Task: estimate the HSE result for Mg on Zr's site next to Mg on Zr's site in monoclinic ZrO2 (P21/c).
Answer: (2−/4−) level relative to the valence band maximum 1.95 eV and (2−/4−) level's depth below the conduction band minimum 3.26 eV

Q: What does HSE give for Cu-site Mg in chalcopyrite CuInTe$_{2}$ (remark: further charges may be stable)?
A: The (+/0) level relative to the valence band maximum is 1.02 eV and the (+/0) level's depth below the conduction band minimum is 0.00 eV.